DFT results

Within DFT (r2SCAN), Hf3MnAl3Si2 [P-62m] is found to have a maximum integrated spin magnetization within an atomic sphere of 1.91 Bohr magnetons. Within DFT (r2SCAN), FeRuPtGa [F-43m] is found to have a C11 of 258 GPa, a C12 of 201 GPa and a C44 of 123 GPa. FrVI3 [P63/mmc] was studied in r2SCAN+U+rVV10, where its V 3d PDOS per atom integrated over occupied states equals 3.7, its band center ε_3d − E_VBM of occupied V states equals -0.79 eV, its I 5p PDOS per atom integrated over occupied states equals 5.5 and its band center ε_5p − E_VBM of occupied I states equals -2.10 eV. tetragonal thallium indium diselenide (r2SCAN+rVV10 optimized structure) was studied in an optimally tuned hybrid with spin-orbit coupling, where its theoretical direct gap E_g^dir equals 1.06 eV. Measurements on it find a smallest direct gap of 1.36 eV (TlSe type, single crystal, forbidden direct transition fit, optical absorption). Interstitial O in amorphous La2Si2O7 (mean over sites) was studied in hybrid DFT (HSE06) (remark: this method missed its lab check; a learned potential made the glass; only 1 of 6 sites gave a value), where its E_vert(-1→0) referenced to the valence band maximum equals 0.33 eV and its vertical charge transition level below the CBM, charge -1 to 0 equals 5.84 eV. Ce3O4Br [Cmcm] was studied in hybrid DFT (HSE06), where its maximum absolute local magnetic moment on Ce (atomic-sphere integration) equals 0.93 Bohr magnetons. ScAg4 [I4/m] was studied in DFT (r2SCAN), where its C11 equals 139 GPa, its C12 equals 77.8 GPa, its C13 equals 91.1 GPa, its C33 equals 131 GPa, its C44 equals 63.5 GPa and its C66 equals 46.5 GPa. Within r2SCAN+rVV10, Ba6TeS5 [C2/m] (calculated at 600 K) is found to have a frequency below which phonons contribute 50% of κ_L in 100 nm grains of 40 cm^-1 and a frequency below which phonons contribute 90% of κ_L in 100 nm grains of 89 cm^-1. Within DFT (r2SCAN), MgSc2Hf [R-3m] is found to have a formation energy from the elements of 0.0 eV per atom. ThMn2Ni3 [Cmmm] was studied in DFT (r2SCAN), where its volume equals 15 A^3/atom. Interstitial H in SrAl4O7 [C2/c] was studied in DD-RSH-CAM, where its transition level (+1/-1) above E_v equals 5.81 eV and its transition level (+1/-1) below E_c equals 2.24 eV. Within r2SCAN+rVV10, SnNb2SeS4 [P-1] is found to have a volume of 22 A^3/atom.